Calculated properties

According to r²SCAN+rVV10, Au2Cs4HI (space group Cmcm) has a Bader partial charge averaged over Cs sites of 0.77 e, a Bader partial charge averaged over Au sites of -0.77 e, a Bader partial charge averaged over H sites of -0.74 e and a Bader partial charge averaged over I sites of -0.80 e.

According to r²SCAN+rVV10, AuRb4HCl2 (space group P2/m) has a Bader partial charge averaged over Rb sites of 0.82 e, a Bader partial charge averaged over Au sites of -0.78 e, a Bader partial charge averaged over H sites of -0.78 e and a Bader partial charge averaged over Cl sites of -0.85 e.

According to r2SCAN, Sc3WC3 (space group Cmcm) has a Bader partial charge averaged over Sc sites of 1.72 e, a Bader partial charge averaged over W sites of 0.67 e and a Bader partial charge averaged over C sites of -1.95 e.

According to r2SCAN, ZnRuCoNb (space group F-43m) has a Bader partial charge averaged over Nb sites of 1.21 e, a Bader partial charge averaged over Co sites of -0.39 e, a Bader partial charge averaged over Ru sites of -0.96 e and a Bader partial charge averaged over Zn sites of 0.14 e.

At the r2SCAN level, RhNb (space group Pmma) shows a Bader partial charge averaged over Nb sites of 1.09 e and a Bader partial charge averaged over Rh sites of -1.09 e.

At the r2SCAN level, Al4Ag3MgCa2 (space group P-4m2) shows a Bader partial charge averaged over Ca sites of 1.39 e, a Bader partial charge averaged over Mg sites of 1.44 e, a Bader partial charge averaged over Ag sites of -1.89 e and a Bader partial charge averaged over Al sites of 0.36 e.

At the r²SCAN+U level, PuO2 (space group Fm-3m) shows a Bader partial charge averaged over Pu sites of 2.51 e and a Bader partial charge averaged over O sites of -1.26 e.

At the r²SCAN+rVV10 level, LaSbTe (space group I4/mmm) shows a Bader partial charge averaged over La sites of 1.64 e, a Bader partial charge averaged over Sb sites of -0.52 e and a Bader partial charge averaged over Te sites of -1.12 e.

According to r²SCAN+rVV10, Ca3Sb2 (space group Pnma) has a Bader partial charge averaged over Ca sites of 1.39 e and a Bader partial charge averaged over Sb sites of -2.09 e.

At the r2SCAN level, SnAg2Ca3 (space group P-3m1) shows a Bader partial charge averaged over Ca sites of 1.34 e, a Bader partial charge averaged over Ag sites of -1.14 e and a Bader partial charge averaged over Sn sites of -1.75 e.

According to r²SCAN+rVV10, C17H10N2O4 (space group P-1) has a Bader partial charge averaged over C sites of 0.37 e, a Bader partial charge averaged over H sites of 0.10 e, a Bader partial charge averaged over O sites of -1.20 e and a Bader partial charge averaged over N sites of -1.27 e.

At the r2SCAN level, Ag2Pt3Ba (space group P6/mmm) shows a Bader partial charge averaged over Ba sites of 1.38 e, a Bader partial charge averaged over Pt sites of -0.51 e and a Bader partial charge averaged over Ag sites of 0.07 e.

According to r²SCAN+rVV10, PaCdCl6 (space group R-3) has a Bader partial charge averaged over Cd sites of 1.26 e, a Bader partial charge averaged over Pa sites of 2.51 e and a Bader partial charge averaged over Cl sites of -0.63 e.

At the r²SCAN+U level, Na2CrTi3P6O24 (space group P1) shows a Bader partial charge averaged over Na sites of 0.91 e, a Bader partial charge averaged over Cr sites of 2.23 e, a Bader partial charge averaged over Ti sites of 2.52 e, a Bader partial charge averaged over P sites of 3.91 e and a Bader partial charge averaged over O sites of -1.46 e.

At the r2SCAN level, Rh5W3 (space group Cmmm) shows a Bader partial charge averaged over W sites of 0.82 e and a Bader partial charge averaged over Rh sites of -0.49 e.

At the r²SCAN+rVV10 level, Zn2TeO3Cl2 (space group Pccn) shows a Bader partial charge averaged over Zn sites of 1.32 e, a Bader partial charge averaged over Te sites of 2.36 e, a Bader partial charge averaged over Cl sites of -0.65 e and a Bader partial charge averaged over O sites of -1.23 e.

At the r²SCAN+rVV10 level, Rb4As2Se5 (space group Cm) shows a Bader partial charge averaged over Rb sites of 0.81 e, a Bader partial charge averaged over As sites of 0.46 e and a Bader partial charge averaged over Se sites of -0.83 e.

According to r2SCAN, ZnNi9V2 (space group P4/mmm) has a Bader partial charge averaged over V sites of 1.16 e, a Bader partial charge averaged over Ni sites of -0.29 e and a Bader partial charge averaged over Zn sites of 0.31 e.

At the r²SCAN+rVV10 level, C7H12ClCuN5O6 (space group P-1) shows a Bader partial charge averaged over Cu sites of 1.16 e, a Bader partial charge averaged over C sites of 1.04 e, a Bader partial charge averaged over O sites of -1.12 e, a Bader partial charge averaged over N sites of -1.11 e, a Bader partial charge averaged over H sites of 0.37 e and a Bader partial charge averaged over Cl sites of -0.67 e.

At the r2SCAN level, Ca6N3HI2 (space group P-3m1) shows a Bader partial charge averaged over Ca sites of 1.43 e, a Bader partial charge averaged over N sites of -2.04 e, a Bader partial charge averaged over H sites of -0.82 e and a Bader partial charge averaged over I sites of -0.82 e.

According to r2SCAN, AgZrMg2 (space group P4/mmm) has a Bader partial charge averaged over Mg sites of 1.38 e, a Bader partial charge averaged over Zr sites of -1.14 e and a Bader partial charge averaged over Ag sites of -1.61 e.

At the r2SCAN level, Pd3NiGe2 (space group Ibam) shows a Bader partial charge averaged over Ni sites of -0.04 e, a Bader partial charge averaged over Pd sites of -0.22 e and a Bader partial charge averaged over Ge sites of 0.35 e.

At the r2SCAN level, TlNaGeF6 (space group P312) shows a Bader partial charge averaged over Na sites of 0.91 e, a Bader partial charge averaged over Tl sites of 0.94 e, a Bader partial charge averaged over Ge sites of 2.79 e and a Bader partial charge averaged over F sites of -0.77 e.

According to r2SCAN, NiAsSe (space group P21/c) has a Bader partial charge averaged over Ni sites of 0.28 e, a Bader partial charge averaged over As sites of 0.10 e and a Bader partial charge averaged over Se sites of -0.38 e.